Computed values

Within r2SCAN with independent particles and HSE06's gap, where absorption reaches 1 per μm, ScP3O9 (Cc) is found to have an optical absorption edge taken at α = 1 μm⁻¹ of 7.44 eV. chalcopyrite ZnGeP2 (I-42d) was studied in r2SCAN+rVV10 with independent particles and HSE06's gap, where absorption reaches 1 per μm (remark: by direct transitions alone, 0.60 eV above the indirect gap), where its optical absorption edge taken at α = 1 μm⁻¹ equals 2.47 eV. InS (P6_3mc) was studied in r2SCAN+rVV10 with independent particles and HSE06's gap, where absorption reaches 1 per μm, where its optical absorption edge taken at α = 1 μm⁻¹ equals 1.65 eV. Within r2SCAN with independent particles and HSE06's gap, where absorption reaches 1 per μm, Rb3BiO3 (P213) is found to have an optical absorption edge taken at α = 1 μm⁻¹ of 4.25 eV.